DFT results

| Formula | Symmetry | Method | Result |
|---|---|---|---|
| NdOI | P4/nmm | PBE+D3(BJ) | conventional cell volume (6 atoms) 145.7 Å³ |
| TiNi3-type ThPd₃ | - | r2SCAN meta-GGA | unit cell volume (16 atoms) 296.2 Å³ |
| NaRuBiSbO₆ | R3 | DFT (PBEsol) | unit-cell volume (hexagonal axes, Z = 3) 394.9 Å³ |
| intermetallic Hf₂MnIr | I4/mmm | r2SCAN meta-GGA | unit cell volume (8 atoms) 131.8 Å³ |
| ordered Ti₀.₅Zr₀.₅S₁.₇₅Se₀.₂₅ | P3m1 | PET-OMat-S+D3(BJ) (machine-learned potential) | cell volume 243.7 Å³; number of atoms in the cell 12 |
| BaAs₃ (barium arsenide) | P2₁/c | r2SCAN meta-GGA | unit cell volume (16 atoms) 467.4 Å³ |
| MnF3 | R-3 | PBE+U | conventional cell volume (hexagonal axes) 345.8 Å³; number of atoms in the cell 24 |
| PtI3 | C2/c | DFT (PBEsol) | volume of the conventional unit cell 1034 Å³; number of atoms in the cell 32 |
| Ga-II | I-43d | PET-OMAD-S (machine-learned potential) | unit cell volume 212.5 Å³; number of atoms in the cell 12; volume per atom 17.71 Å³ |
| NaInCl₄ (sodium indium chloride) | R-3m | DFT (PBE) | unit cell volume (hexagonal axes, 18 atoms) 450.7 Å³; volume per atom 25.04 Å³ |
| Al2AsSb | P3m1 | MACE-MPA-0 (machine-learned potential) | unit cell volume (4 atoms) 105.5 Å³ |
| V₄O₃ (vanadium oxide) | P4/nmm | r2SCAN meta-GGA | unit cell volume 144.1 Å³; number of formula units Z 2 |
| intermetallic Hf₃CoNi₂Al₃ | P-62m | DFT (PBEsol) | unit-cell volume 136.6 Å³; number of formula units Z 1 |
| Ge₃C | P3m1 | PBE+D3(BJ) | unit cell volume 140.0 Å³; number of formula units Z 2; volume per atom 17.50 Å³ |
| Ba8Ti6O19(O2) | P4/nmm | r²SCAN+U+rVV10 | volume of the conventional unit cell (Z = 2) 961.1 Å³ |
| CaCu₂S₂ (calcium copper sulfide) | P-3m1 | mBEEF | cell volume V 87.23 Å³; number of atoms in the cell 5 |
| InGa₂NSb₂ | Cm | DFT (PBEsol) | unit cell volume 276.5 Å³; number of formula units Z 2 |
| intermetallic VCr₂Co₄Rh | I4/mmm | DFT (PBEsol) | unit cell volume (16 atoms) 175.3 Å³ |
| Mn2Co | Pnma | r2SCAN meta-GGA | volume of the conventional unit cell (Z = 4) 152.4 Å³ |
| Sr₂Pt₄Si₃ (strontium platinum silicide) | I-4m2 | r2SCAN meta-GGA | volume of the unit cell 350.5 Å³; number of formula units Z 2 |
| Zr₂GaP (zirconium gallium phosphide) | P2₁/m | r2SCAN meta-GGA | volume of the conventional unit cell (8 atoms) 142.1 Å³; volume per atom 17.76 Å³ |
| CsSc₂Zr₁₄Ga₄Si₁₀Sb₂ | Cmmm | r2SCAN meta-GGA | unit cell volume (66 atoms) 1308 Å³ |
| YScGa₂N₄ (yttrium scandium gallium nitride) | Cm | DFT (PBE) | unit-cell volume (Z = 2) 189.4 Å³ |
| CaNiSnGe2 | I4mm | r2SCAN meta-GGA | cell volume V 200.2 Å³; number of atoms in the cell 10 |